{"formula": "cubic Cs2KYCl6", "sg": "Fm-3m", "xc": "PET-OMat-S (machine-learned potential)", "unit cell volume [Å³]": 1454, "number of formula units Z": 4}